DFT results

## CrO2Cl2 [Fmm2]
DFT-PBE results
formation enthalpy: -1.28 eV/atom

## PdKF3 [Pm-3m]
DFT-r2SCAN results
formation enthalpy: -2.12 eV/atom

## MgPo2 [P4_2/mnm]
rev-vdW-DF2 results
formation enthalpy: -0.05 eV/atom

## MgZr2CN2 [P-3m1]
DFT-r2SCAN results
formation enthalpy: -1.36 eV/atom

## Po2S3 [Pnma]
r²SCAN+rVV10 results
formation enthalpy: 0.02 eV/atom

## LiNaS2 [P6_3/mmc]
DFT-r2SCAN results
formation enthalpy: -1.04 eV/atom

## WTiC [R3m]
DFT-r2SCAN results
formation enthalpy: -0.44 eV/atom

## LiSi2BO6 [C2]
DFT-r2SCAN results
formation enthalpy: -2.81 eV/atom

## AlLiK2Cl6 [Fm-3m]
r²SCAN+rVV10 results
formation enthalpy: -2.11 eV/atom

## ZnFeCrO4 [Imma]
r²SCAN+U results
formation enthalpy: -1.98 eV/atom

## Al3Ru [P4_2/mnm]
DFT-r2SCAN results
formation enthalpy: -0.52 eV/atom

## Zr2Te [P4/nmm]
r²SCAN+D4 results
formation enthalpy: -0.68 eV/atom

## HgCu4RbP2 [I4/mmm]
DFT-r2SCAN results
formation enthalpy: 0.00 eV/atom

## BaSiN2 [Cmce]
DFT (LDA) results
formation enthalpy: -1.49 eV/atom

## zinc-blende copper(I) chloride [F-43m], initialized as B3 (zinc blende)
DFT-PBEsol results
formation enthalpy: -0.41 eV/atom
experimental value: formation enthalpy = -134.7 kJ/mol (zincblende, 298 K)

## Mg2KCsF6 [Fm-3m]
DFT-r2SCAN results
formation enthalpy: -3.52 eV/atom